tetragonal Ga<sub>2</sub>SnTe in No. 122, electrons as charge carriers
functional: r2SCAN + SOC
remark: The undoped crystal's own electrons and holes change the coefficient by 10 μV/K or more up to 10¹⁸ per cm³ at 600 K and up to 10¹⁹ at 900 K, and the second set's often at heavier doping and lower temperature too. Those values hang on the gap, and on giving electrons and holes the same relaxation time. r2SCAN usually makes a gap too narrow. HSE06 gives these bands a gap of 0.56 eV
thermoelectric power (TEP) at 900 K with doping of 1e+18 per cubic centimetre: -205 μV K⁻¹
thermoelectric power (TEP) at 900 K with doping of 1e+19 per cubic centimetre: -268 μV K⁻¹
thermoelectric power (TEP) at 900 K with doping of 1e+20 per cubic centimetre: -194 μV K⁻¹

orthorhombic PbO, electrons as charge carriers
functional: r2SCAN + SOC
thermoelectric power (TEP) at 900 K with doping of 1e+18 per cubic centimetre: -635 μV K⁻¹
thermoelectric power (TEP) at 900 K with doping of 1e+19 per cubic centimetre: -437 μV K⁻¹
thermoelectric power (TEP) at 900 K with doping of 1e+20 per cubic centimetre: -244 μV K⁻¹
thermoelectric power (TEP) at 900 K with doping of 1e+21 per cubic centimetre: -86 μV K⁻¹

Cu2HgSnTe3S in Cm, electrons
functional: HSE06 + SOC
thermoelectric power (TEP) at 900 K with doping of 1e+18 per cubic centimetre: -133 μV K⁻¹
thermoelectric power (TEP) at 900 K with doping of 1e+19 per cubic centimetre: -204 μV K⁻¹
thermoelectric power (TEP) at 900 K with doping of 1e+20 per cubic centimetre: -116 μV K⁻¹

triclinic C<sub>6</sub>H<sub>6</sub>CdN<sub>4</sub>O<sub>4</sub> in No. 2, electrons as charge carriers
functional: r2SCAN + SOC
remark: The electrons are so heavy that they may hop rather than move in bands, which the calculation assumes
thermoelectric power (TEP) at 900 K with doping of 1e+18 per cubic centimetre: -762 μV K⁻¹
thermoelectric power (TEP) at 900 K with doping of 1e+19 per cubic centimetre: -564 μV K⁻¹
thermoelectric power (TEP) at 900 K with doping of 1e+20 per cubic centimetre: -365 μV K⁻¹
thermoelectric power (TEP) at 900 K with doping of 1e+21 per cubic centimetre: -167 μV K⁻¹

monoclinic KNaTiO<sub>3</sub> in No. 15, hole transport
functional: HSE06 + SOC
thermoelectric power (TEP) at 900 K with doping of 1e+18 per cubic centimetre: 824 μV K⁻¹
thermoelectric power (TEP) at 900 K with doping of 1e+19 per cubic centimetre: 626 μV K⁻¹
thermoelectric power (TEP) at 900 K with doping of 1e+20 per cubic centimetre: 428 μV K⁻¹
thermoelectric power (TEP) at 900 K with doping of 1e+21 per cubic centimetre: 240 μV K⁻¹

monoclinic BiAuOS in No. 12, hole transport
functional: r2SCAN + SOC
remark: The undoped crystal's own electrons and holes change the coefficient by 10 μV/K or more up to 10²⁰ per cm³ at 300 K, up to 10²⁰ at 600 K and up to 10²⁰ at 900 K, and the second set's often at heavier doping and lower temperature too. Those values hang on the overlap, and on giving electrons and holes the same relaxation time. r2SCAN can close a real gap. HSE06 gives these bands a gap of 0.03 eV
thermoelectric power (TEP) at 900 K with doping of 1e+18 per cubic centimetre: 46 μV K⁻¹
thermoelectric power (TEP) at 900 K with doping of 1e+19 per cubic centimetre: 50 μV K⁻¹
thermoelectric power (TEP) at 900 K with doping of 1e+20 per cubic centimetre: 78 μV K⁻¹
thermoelectric power (TEP) at 900 K with doping of 1e+21 per cubic centimetre: 65 μV K⁻¹

monoclinic YAl<sub>7</sub>N<sub>8</sub> in No. 8, hole transport
functional: r2SCAN + SOC
remark: The holes are so heavy that they may hop rather than move in bands, which the calculation assumes
thermoelectric power (TEP) at 900 K with doping of 1e+18 per cubic centimetre: 836 μV K⁻¹
thermoelectric power (TEP) at 900 K with doping of 1e+19 per cubic centimetre: 637 μV K⁻¹
thermoelectric power (TEP) at 900 K with doping of 1e+20 per cubic centimetre: 439 μV K⁻¹
thermoelectric power (TEP) at 900 K with doping of 1e+21 per cubic centimetre: 241 μV K⁻¹

rhombohedral KBiSe<sub>2</sub> in No. 166, electrons as charge carriers
functional: HSE06 + SOC
thermoelectric power (TEP) at 900 K with doping of 1e+18 per cubic centimetre: -504 μV K⁻¹
thermoelectric power (TEP) at 900 K with doping of 1e+19 per cubic centimetre: -318 μV K⁻¹
thermoelectric power (TEP) at 900 K with doping of 1e+20 per cubic centimetre: -144 μV K⁻¹

rhombohedral ordered Ba<sub>0.5</sub>Sr<sub>0.5</sub>S in No. 166, electrons as charge carriers
functional: r2SCAN + SOC
thermoelectric power (TEP) at 900 K with doping of 1e+18 per cubic centimetre: -645 μV K⁻¹
thermoelectric power (TEP) at 900 K with doping of 1e+19 per cubic centimetre: -447 μV K⁻¹
thermoelectric power (TEP) at 900 K with doping of 1e+20 per cubic centimetre: -253 μV K⁻¹
thermoelectric power (TEP) at 900 K with doping of 1e+21 per cubic centimetre: -93 μV K⁻¹

hexagonal La<sub>3</sub>CuGeS<sub>7</sub> in No. 173, electrons as charge carriers
functional: HSE06 + SOC
thermoelectric power (TEP) at 900 K with doping of 1e+18 per cubic centimetre: -654 μV K⁻¹
thermoelectric power (TEP) at 900 K with doping of 1e+19 per cubic centimetre: -456 μV K⁻¹
thermoelectric power (TEP) at 900 K with doping of 1e+20 per cubic centimetre: -260 μV K⁻¹
thermoelectric power (TEP) at 900 K with doping of 1e+21 per cubic centimetre: -88 μV K⁻¹

monoclinic MgSb<sub>2</sub>Se<sub>4</sub> in No. 12, hole transport
functional: HSE06 + SOC
thermoelectric power (TEP) at 900 K with doping of 1e+18 per cubic centimetre: 628 μV K⁻¹
thermoelectric power (TEP) at 900 K with doping of 1e+19 per cubic centimetre: 434 μV K⁻¹
thermoelectric power (TEP) at 900 K with doping of 1e+20 per cubic centimetre: 245 μV K⁻¹
thermoelectric power (TEP) at 900 K with doping of 1e+21 per cubic centimetre: 110 μV K⁻¹

hexagonal La<sub>5</sub>Pb<sub>3</sub>P in No. 193, electrons as charge carriers
functional: HSE06 + SOC
thermoelectric power (TEP) at 900 K with doping of 1e+18 per cubic centimetre: -29 μV K⁻¹
thermoelectric power (TEP) at 900 K with doping of 1e+19 per cubic centimetre: -31 μV K⁻¹
thermoelectric power (TEP) at 900 K with doping of 1e+20 per cubic centimetre: -45 μV K⁻¹
thermoelectric power (TEP) at 900 K with doping of 1e+21 per cubic centimetre: -84 μV K⁻¹

tetragonal AgGaGeSe<sub>4</sub> in No. 82, electrons as charge carriers
functional: HSE06 + SOC
thermoelectric power (TEP) at 900 K with doping of 1e+18 per cubic centimetre: -460 μV K⁻¹
thermoelectric power (TEP) at 900 K with doping of 1e+19 per cubic centimetre: -272 μV K⁻¹
thermoelectric power (TEP) at 900 K with doping of 1e+20 per cubic centimetre: -148 μV K⁻¹
thermoelectric power (TEP) at 900 K with doping of 1e+21 per cubic centimetre: -96 μV K⁻¹

La2AuP2O in C2/m, electrons
functional: HSE06 + SOC
thermoelectric power (TEP) at 900 K with doping of 1e+18 per cubic centimetre: -29 μV K⁻¹
thermoelectric power (TEP) at 900 K with doping of 1e+19 per cubic centimetre: -64 μV K⁻¹
thermoelectric power (TEP) at 900 K with doping of 1e+20 per cubic centimetre: -196 μV K⁻¹
thermoelectric power (TEP) at 900 K with doping of 1e+21 per cubic centimetre: -86 μV K⁻¹

orthorhombic Sr<sub>2</sub>Ta<sub>2</sub>O<sub>7</sub> in No. 36, hole transport
functional: HSE06 + SOC
thermoelectric power (TEP) at 900 K with doping of 1e+18 per cubic centimetre: 817 μV K⁻¹
thermoelectric power (TEP) at 900 K with doping of 1e+19 per cubic centimetre: 619 μV K⁻¹
thermoelectric power (TEP) at 900 K with doping of 1e+20 per cubic centimetre: 421 μV K⁻¹
thermoelectric power (TEP) at 900 K with doping of 1e+21 per cubic centimetre: 227 μV K⁻¹